{"compound": "LaNbO4", "space_group": "P2/c", "method": "r2SCAN, quasi-harmonic to first order", "axial thermal expansivity (1/c)(dc/dT) at 300 K from the r2SCAN meta-GGA [ppm/K]": 9.8, "lab value": "LaNbO4 (monoclinic fergusonite-type, C2/c): linear thermal expansion coefficient = 17.3 10⁻⁶/K (average below the monoclinic-tetragonal transition)"}